Simulation summary

According to DFT-r2SCAN, Sr2CaGe2N2 [P21/m] has a closest Ge–N contact distance of 1.87 Å, a closest Ca–N contact distance of 2.35 Å, a first-neighbor distance r(Ge–Ge) of 2.43 Å and a closest Sr–N contact distance of 2.49 Å. According to DFT-r2SCAN, TiP-type ZrAs [P63/mmc] has a closest Zr–As contact distance of 2.68 Å. According to r²SCAN+rVV10, TlBr$_5$ [Cm] has a hole effective mass at 2 degrees from the crystallographic a direction of 0.92 m₀, a hole effective mass along [010] of 1.3 m₀ and a hole mass 2° off the ab-plane normal of 11 m₀. According to DFT-r2SCAN, YAc(CN2)3 [R3] has an E$_{hull}$ of 58 meV atom⁻¹, a cohesive energy per atom of 6.26 eV atom⁻¹, a mass density of 3.67 g/cm³ and a ΔE$_f$ with SOC of -0.873 eV atom⁻¹. At the DFT-r2SCAN level, Nb$_2$NiRh$_2$ [C2/m] shows a principal component of the electric field gradient at the niobium site of 1.63 ×10²¹ V/m², an EFG asymmetry parameter η at the Nb site of 0.67, an absolute value of the nuclear quadrupole coupling constant of niobium of 12.6 MHz, a highest-frequency Nb NQR line of 2.02 MHz, a principal component of the electric field gradient at the nickel site of -2.43 ×10²¹ V/m² and an EFG asymmetry parameter η at the Ni site of 0.90. At the DFT-r2SCAN level, Sc$_4$NiRh$_2$ [R-3m] shows an average volume of scandium atoms by Bader partitioning of 11.8 Å^3, an average volume of nickel atoms by Bader partitioning of 18.8 Å^3 and an average volume of rhodium atoms by Bader partitioning of 31.1 Å^3. According to r²SCAN with HSE06's shift, amorphous Ge34Te50Se16 (remark: a learned potential made the glass) has an optical constant n at 1550 nm of 3.918. At the r²SCAN+rVV10 level, NbRhTe$_5$ [Cmcm] shows a real part of the dielectric function at 633 nm of 5.3 and an Im(ε) at 633 nm of 13. According to DFT-r2SCAN, U2RuC2 [I4/mmm] has a reflectivity (450 nm) of 53 %, a reflectivity (550 nm) of 53 %, a reflectivity (633 nm) of 54 % and a reflectivity (650 nm) of 56 %. According to r²SCAN+rVV10, the tetragonal Nb$_4$O$_5$ (100)/cubic NaCl (110) interface (remark: this method failed a lab check: work of separation) has a work of separation of 0.794 J m-2. According to DFT-r2SCAN, ScMgAg$_2$ [P4/mmm] has an E$_f$ of -0.24 eV atom⁻¹. At the DFT-r2SCAN level, MoCrRhIr [Pmmm] shows a shear elastic modulus of 141 GPa, a Young's modulus (Y) of 356 GPa, a Poisson coefficient of 0.26, a mass density of 13.1 g/cm³, a bulk modulus B of 247 GPa and a Ranganathan–Ostoja-Starzewski anisotropy index of 0.54.